Compound; Space group; Case; Method; Conduction band minimum below the vacuum level [eV]
(1 0 0)-oriented monoclinic Fe(SeO3)F surface; P21/c; top layer O, then Se, from the bulk band edges; r2SCAN+U; 5.60